Computed values

Crystal; Space group; Case; Theory; Remark; Result; measured
cubic lithium hydride (LiH); Fm-3m; -; r2SCAN meta-GGA; -; "energy above hull (E_hull) 0.0 meV atom⁻¹; cohesion energy 2.42 eV per atom; crystal density 0.82 g cm⁻³"; cohesive energy = 467.56 kJ/mol (standard enthalpy of atomisation at 298 K), density = 0.77 g/cm³ (293 K, approximate)
tetragonal CuZn2AlS4; I-42m; -; r2SCAN shifted to the HSE06 gap; -; "ordinary-ray index of refraction at a wavelength of 589 nm 2.41; refractive index nc at 589 nm 2.40"; -
As2Se3(010) (P21/c)/Rb2TeCl6(110) (Fm-3m); -; -; r2SCAN+rVV10; -; "work of separation per unit area 0.14 J/m^2; shortest interatomic distance across the interface 3.22 angstrom; interfacial dipole energy 0.07 eV"; -
hexagonal NbRhAl; P63/mmc; -; r2SCAN meta-GGA; -; ρ × λ (worst axis) 15.2 ×10⁻¹⁶ Ω m²; -
tetragonal Rh4Zn2AlSn; P4/mmm; -; r2SCAN meta-GGA; -; g(EF) 0.17 per eV per atom; -
tetragonal MoPd7; I4/mmm; -; r2SCAN meta-GGA; metallic, and in good metals electrons carry most of the heat; "K/G 2.59; speed of longitudinal sound waves 5.07 km s⁻¹; transverse speed of sound 2.56 km s⁻¹; average sound velocity 2.87 km s⁻¹; characteristic Debye temperature Θ 347 K; κph,min 0.94 W/(m·K)"; -
SrO4Cl2; Ccce; sheet, 1 layer; SevenNet-l3i5+D3(BJ) (machine-learned potential); -; cleaving energy 0.4 J/m^2; -
hexagonal SrCuP; P63/mmc; -; r2SCAN+rVV10; -; enthalpy of formation -1.0 eV per atom; -
tetragonal BaMg6Sn2; P4/mmm; -; r2SCAN meta-GGA; -; "unit-cell edge length a 4.801 angstrom; c-axis length 10.39 angstrom"; -
tetragonal K2NaPuF8; I4/mmm; -; r2SCAN+U; -; m(Pu) 2.78 Bohr magnetons; -
rhombohedral NaInSe2; R-3m; -; r2SCAN meta-GGA; -; static εr 16; -
Sc2Cu2Zn3; C2/m; (100) surface, 12.5 Å film; HSE12s; doubtful: it includes the strain energy of another functional's geometry; surface energy per unit area 1.4 J/m^2; -